Simulation summary

crystal, space group, case, functional, result
ordered SnSe0.5Te0.5, -, "isolated sheet, biaxial strain ε∥ = +2.4%", HSE06 hybrid DFT, mean NN distance 2.799 angstrom; vertical height h between the lowest and highest atoms 9.407 angstrom; minimum first-shell coordination distance d_min of Se 2.709 angstrom; longest Se bond length in the first coordination shell 2.858 angstrom
bismuth indium telluride BiInTe, Pnma, T = 600 K, r²SCAN+rVV10, "median vg (heat carriers, highest-κ direction) 0.97 km s⁻¹; median lifetime of phonons carrying heat along the best-conducting direction 17 ps"